DFT results

Calculations on CrNiRh in Cmmm with DFT (r2SCAN) yield a volume of the unit cell (12 atoms) of 149.8 Å³.